Crystal & Space group & Functional & Remark & Result \\
\hline
trigonal InGa5P2Sb4 & No. 156 & r2SCAN & - & unit cell volume (12 atoms) 322.3 Å³; volume per atom 26.86 Å³ \\
C12H11BrO4 & P-1 & r2SCAN+rVV10 & - & unit cell volume 537.6 Å³; number of formula units Z 2 \\
tetragonal Sc2PdCu2 & No. 139 & PET-OMat-S (machine-learned potential) & - & unit cell volume 164.1 Å³; number of atoms in the cell 10; volume per atom 16.41 Å³ \\
monoclinic Co3RuNi4Si4 & No. 9 & r2SCAN & - & unit cell volume (48 atoms) 523.0 Å³ \\
Mo3N2 & R3m & PBEsol & - & unit cell volume (hexagonal axes) 164.4 Å³; number of atoms in the cell 15 \\
orthorhombic Cs2SiF2Br2Cl2 & No. 69 & r2SCAN & - & unit cell volume (Z = 4) 1082 Å³ \\
trigonal MnRuO3(SO4) & No. 147 & HSE06+D3 & - & unit cell volume (Z = 2) 217.8 Å³; volume per atom 10.89 Å³ \\
tetragonal AgCu2PSe4 & No. 121 & PBEsol & - & unit cell volume 338.7 Å³; number of formula units Z 2 \\
trigonal Ni2CuIn2 & No. 156 & HSE06 & - & unit cell volume 80.02 Å³; number of formula units Z 1 \\
RuIrSi4 & P4/mmm & PET-OMat-S (machine-learned potential) & doubtful: it relaxed to a cell whose proportions differ from the given one's by over 8% & unit cell volume 93.32 Å³; number of formula units Z 1 \\
cubic IrSi & No. 221 & PBEsol & - & unit cell volume (Z = 1) 26.36 Å³ \\
Co2VSi & Fm-3m & r2SCAN & - & unit cell volume (16 atoms) 178.6 Å³ \\
tetragonal LaYPd6 & No. 123 & r2SCAN & - & unit cell volume (8 atoms) 142.7 Å³; volume per atom 17.84 Å³ \\
tetragonal Sr2NbSnO6 & No. 87 & RPBE & - & unit cell volume (20 atoms) 293.1 Å³ \\
KMgAsTe3 & P21/m & r2SCAN+rVV10 & - & unit cell volume (12 atoms) 397.7 Å³ \\
TaW5 & Cmmm & PBEsol & - & unit cell volume (Z = 2) 191.3 Å³; volume per atom 15.94 Å³ \\
tetragonal Ag3InSb2 & No. 139 & HSE06 & - & unit cell volume 288.1 Å³; number of atoms in the cell 12; volume per atom 24.01 Å³ \\
Sr2(BO3)(IO3) & Pm & r2SCAN & - & unit cell volume (Z = 1) 147.8 Å³ \\
tetragonal ZnAu2O4 & No. 141 & PBEsol & - & unit cell volume 395.4 Å³; number of atoms in the cell 28 \\
tetragonal PrMnSi & No. 129 & PBEsol & - & unit cell volume 107.7 Å³; number of atoms in the cell 6; volume per atom 17.95 Å³ \\
rock-salt YTe & No. 225 & LDA & - & unit cell volume 219.0 Å³; number of formula units Z 4 \\
Fe4CoGa & Cm & HSE06 & - & unit cell volume (Z = 2) 150.2 Å³ \\
tetragonal CsRbK2OI2 & No. 107 & HSE06 & - & unit cell volume (Z = 2) 554.6 Å³; volume per atom 39.61 Å³ \\
ScYN2 & P4/mmm & LAK & - & unit cell volume (4 atoms) 53.84 Å³; volume per atom 13.46 Å³ \\
rhombohedral La3SbO3F3 & No. 166 & r2SCAN+D4 & - & unit cell volume (hexagonal axes, 60 atoms) 1075 Å³; volume per atom 17.91 Å³ \\
cubic Li2PtH6 & No. 225 & r2SCAN & - & unit cell volume (Z = 4) 299.5 Å³ \\
ZnMnO2 & Cm & r2SCAN+U & - & unit cell volume (16 atoms) 200.8 Å³ \\
Li2WF6 & P312 & r2SCAN & - & unit cell volume (9 atoms) 97.29 Å³ \\
trigonal HgZnS2 & No. 156 & PET-OMat-S (machine-learned potential) & - & unit cell volume 93.67 Å³; number of formula units Z 1; volume per atom 23.42 Å³ \\
hexagonal SrRh3B2 & No. 191 & r2SCAN & - & unit cell volume 80.82 Å³; number of formula units Z 1 \\
triclinic Ca10InNb5O24 & No. 2 & HSE06 & - & unit cell volume (40 atoms) 507.2 Å³; volume per atom 12.68 Å³ \\
orthorhombic Ti2BN & No. 63 & r2SCAN+rVV10 & - & unit cell volume 160.6 Å³; number of formula units Z 4 \\